Simulation summary

- PdAsH (space group Imma): PBEsol net magnetic moment 0.00 μB/formula unit
- Zn4Sb2Te3 (space group P2221): r2SCAN+rVV10 net magnetic moment 0.00 μB/formula unit
- Co2PtNi (space group P4/mmm): r²SCAN net magnetic moment 5.19 μB/formula unit
- LiGaMo4O8 (space group F-43m): r2SCAN+U net magnetic moment 0.00 μB/formula unit
- VPt2Se4Te2 (space group C2/m): LDA (remark: another spin order may be lower) net magnetic moment 1.50 μB/formula unit
- Eu(OH)I (space group C2/m): r²SCAN net magnetic moment 7.0 μB/formula unit
- CdZrN2 (space group R-3m): r²SCAN net magnetic moment 0.00 μB/formula unit
- Ta9Sn2C6 (space group P-31m): r²SCAN net magnetic moment 0.00 μB/formula unit
- La3Ga5ZrO14 (space group P321): r²SCAN net magnetic moment 0.00 μB/formula unit
- MgNiSe2 (space group P-3m1): r²SCAN net magnetic moment 0.00 μB/formula unit
- Ga2GeS2 (space group P-3m1): r2SCAN+D4 net magnetic moment 0.00 μB/formula unit
- AgCu23Ta8Se32 (space group P-42m): r2SCANh net magnetic moment 0.00 μB/formula unit
- Sm2O2Te (space group I4/mmm): PBEsol (remark: other calculations of this phase find no net moment) net magnetic moment 10.05 μB/formula unit
- Mg2NBr (space group Pna21): r²SCAN net magnetic moment 0.00 μB/formula unit
- Ti3C2S (space group P63/mmc): r²SCAN net magnetic moment 0.00 μB/formula unit
- Cs5AsS4F2 (space group Amm2): HSEsol net magnetic moment 0.00 μB/formula unit
- K2CuCdF6 (space group Cmmm): r2SCAN+U net magnetic moment 0.00 μB/formula unit
- CoCu2 (space group P-62m): HSE06 (remark: another spin order may be lower) net magnetic moment 2.04 μB/formula unit
- PtNi2 (space group I41/amd): PBEsol+SOC net magnetic moment 1.53 μB/formula unit
- Na2HgMnCl6 (space group R3): vdW-DF-cx (remark: another spin order may be lower) net magnetic moment 5.0 μB/formula unit
- manganese monogermanide (space group P213): LDA (remark: other calculations of this phase find no net moment) net magnetic moment 1.99 μB/formula unit
- ErIr3B2 (space group P6/mmm): PBE (remark: 4f moments left out) net magnetic moment 0.00 μB/formula unit
- RuIr4Ni5 (space group P3m1): LDA (remark: another spin order may be lower) net magnetic moment 1.97 μB/formula unit
- K2Na2BaSb2 (space group R-3m): r²SCAN net magnetic moment 0.00 μB/formula unit
- Ni5B (space group I4/mmm): PBE (remark: another spin order may be lower) net magnetic moment 1.18 μB/formula unit
- Mg10(CN2)9Cl2 (space group P-3m1): r2SCAN+rVV10 net magnetic moment 0.00 μB/formula unit
- Hf2FePb (space group Cmcm): HSE06 (remark: another spin order may be lower) net magnetic moment 1.22 μB/formula unit
- NiMoO3 (space group R-3): HSE06 (remark: doubtful: the run may have ended in a false, metastable or unconverged electronic or spin state; another spin order may be lower) net magnetic moment 1.0 μB/formula unit
- Hf2CoCuSn2 (space group P-42c): r²SCAN net magnetic moment 0.00 μB/formula unit
- BaIn2Te4 (space group I-42d): r²SCAN net magnetic moment 0.00 μB/formula unit
- Be12V (space group I4/mmm): PBE net magnetic moment 0.48 μB/formula unit
- cohenite (iron carbide): vdW-DF3-opt2 net magnetic moment 5.23 μB/formula unit